Computed values

At the r²SCAN+rVV10 level, hexagonal caesium magnesium bromide (P6₃/mmc) shows a cell volume of 318.2 Å³ and a number of atoms in the cell of 10.
According to r²SCAN+rVV10, TiNbS4 (C2/m) has a cell volume (Z = 2) of 232.1 Å³.
At the DFT-HSE06 level, monoclinic manganese platinum oxide (MnPt₃O₈) (P2/m) shows a cell volume (12 atoms) of 122.8 Å³.
According to PET-MAD-S 1.6 (machine-learned potential), K4SbP2 (Cmcm) has a cell volume of 923.7 Å³ and a number of formula units Z of 4.
At the MACE-MPA-0 (machine-learned potential) level, In3GaP2Sb2 (Pm) shows a cell volume of 239.1 Å³ and a number of formula units Z of 1.
At the MACE-MPA-0 (machine-learned potential) level, rhombohedral lanthanum nickel silicide (LaNi₂Si) (R3̄m) shows a cell volume (hexagonal axes) of 211.4 Å³ and a number of formula units Z of 3.
According to PET-MAD-S 1.6 (machine-learned potential), tetragonal TiPt intermetallic (P4/mmm) has a cell volume of 30.62 Å³ and a number of atoms in the cell of 2.
At the r²SCANh level, CaZn2As2 (P-3m1) shows a cell volume (Z = 1) of 104.1 Å³.
According to DFT-r2SCAN, cubic rubidium rhenium nitride (RbReN₂) (Fd3̄m) has a cell volume (32 atoms) of 631.0 Å³ and a volume per atom of 19.72 Å³.
At the DFT-r2SCAN level, monoclinic thallium copper oxide (Tl₃CuO₂) (C2/c) shows a cell volume of 524.6 Å³, a number of formula units Z of 4 and a volume per atom of 21.86 Å³.
At the r²SCAN+rVV10 level, YNiAl (P-62m) shows a cell volume of 161.1 Å³ and a number of atoms in the cell of 9.
At the SevenNet-0 (machine-learned potential) level, IrCoAl2 (Fm-3m) shows a cell volume (16 atoms) of 205.6 Å³.